Calculated properties

| Compound | Space group | Theory | Orbital contribution to the Co magnetic moment with spins oriented along the a axis [Bohr magnetons] |
|---|---|---|---|
| Sc5Mg2Co2Pd | P4/mbm | r2SCAN + SOC | 0.033 |